First-principles data

compound	symmetry	functional	result
RhNi3Si2	Pmc21	r²SCAN	interband ε2 (3 eV) 15; interband ε2 (5 eV) 8.3
SnAgMg2	P21/m	r²SCAN	interband ε2 (0.5 eV) 68; interband ε2 (0.75 eV) 52; interband ε2 (1 eV) 34; interband ε2 (1.25 eV) 25; interband ε2 (1.5 eV) 23; interband ε2 (2 eV) 23
V4SiC2As	P-6m2	r²SCAN	interband ε2 (3 eV) 13; interband ε2 (5 eV) 13
Al9Pd2Sr3	Immm	r²SCAN	interband ε2 (3 eV) 12; interband ε2 (5 eV) 5.4
FeCo3N4	I-42m	r²SCAN	interband ε2 (3 eV) 14; interband ε2 (5 eV) 3.8
PtCo2La6	P-31m	r2SCAN+rVV10	interband ε2 (3 eV) 11; interband ε2 (5 eV) 4.8